First-principles data

Calculations on ordered VSe1.5S0.5 (space group P-6m2, #187) with r²SCAN+rVV10 yield an electrons per atom (filled shells, V 3d) of 3.8, a band centre from the Fermi level (filled shells, V 3d) of -2.22 eV, an electrons per atom (filled shells, Se 4p) of 4.4, a band centre from the Fermi level (filled shells, Se 4p) of -2.92 eV, an electrons per atom (filled shells, S 3p) of 4.4 and a band centre from the Fermi level (filled shells, S 3p) of -3.33 eV.
With r²SCAN+rVV10, we obtain for Y4Sb3S (space group Cmmm, #65) an electrons per atom (filled shells, Y 4d) of 2.0, a band centre from the Fermi level (filled shells, Y 4d) of -3.28 eV, an electrons per atom (filled shells, Sb 5s) of 1.5, a band centre from the Fermi level (filled shells, Sb 5s) of -9.74 eV, an electrons per atom (filled shells, Sb 5p) of 3.9 and a band centre from the Fermi level (filled shells, Sb 5p) of -2.85 eV.
With r²SCAN+U, we obtain for Ni2MnF6 (space group P-31m, #162) an electrons per atom (filled shells, Ni 3d) of 8.2, a band centre from the valence band top (filled shells, Ni 3d) of -2.73 eV, an electrons per atom (filled shells, Mn 3d) of 5.1, a band centre from the valence band top (filled shells, Mn 3d) of -1.49 eV, an electrons per atom (filled shells, F 2p) of 5.7 and a band centre from the valence band top (filled shells, F 2p) of -4.32 eV.
With r²SCAN, we obtain for TiRh6In5 (space group Cmmm) an electrons per atom (filled shells, In 5p) of 2.1 and a band centre from the Fermi level (filled shells, In 5p) of -4.11 eV.
Calculations on Rh4IrCu (space group C2/m) with r²SCAN yield an electrons per atom (filled shells, Rh 4d) of 8.2, a band centre from the Fermi level (filled shells, Rh 4d) of -3.04 eV, an electrons per atom (filled shells, Ir 5d) of 7.8, a band centre from the Fermi level (filled shells, Ir 5d) of -3.68 eV, an electrons per atom (filled shells, Cu 3d) of 9.7 and a band centre from the Fermi level (filled shells, Cu 3d) of -2.73 eV.
Calculations on VFe4Ni15 (space group P4/mmm) with r²SCAN yield an electrons per atom (filled shells, V 3d) of 4.0, a band centre from the Fermi level (filled shells, V 3d) of -2.85 eV, an electrons per atom (filled shells, Fe 3d) of 6.6, a band centre from the Fermi level (filled shells, Fe 3d) of -3.87 eV, an electrons per atom (filled shells, Ni 3d) of 8.8 and a band centre from the Fermi level (filled shells, Ni 3d) of -2.48 eV.
With r²SCAN, we obtain for La2ScAlO (space group P4/mmm, #123) an electrons per atom (filled shells, La 5d) of 2.2, a band centre from the Fermi level (filled shells, La 5d) of -1.63 eV, an electrons per atom (filled shells, La 4f) of 0.1, a band centre from the Fermi level (filled shells, La 4f) of -1.68 eV, an electrons per atom (filled shells, Sc 3d) of 1.5 and a band centre from the Fermi level (filled shells, Sc 3d) of -1.79 eV.
With r²SCAN, we obtain for Nb2Ir2SnSi (space group Pm, #6) an electrons per atom (filled shells, Nb 4d) of 4.1, a band centre from the valence band top (filled shells, Nb 4d) of -2.30 eV, an electrons per atom (filled shells, Ir 5d) of 7.9, a band centre from the valence band top (filled shells, Ir 5d) of -3.21 eV, an electrons per atom (filled shells, Sn 5s) of 1.3 and a band centre from the valence band top (filled shells, Sn 5s) of -7.89 eV.
With r²SCAN+rVV10, we obtain for C27H18Br2 (space group C2, #5) an electrons per atom (filled shells, C 2p) of 3.1, an electrons per atom (filled shells, H 1s) of 0.7, a band centre from the valence band top (filled shells, H 1s) of -5.51 eV, an electrons per atom (filled shells, Br 4p) of 5.1 and a band centre from the valence band top (filled shells, Br 4p) of -2.46 eV.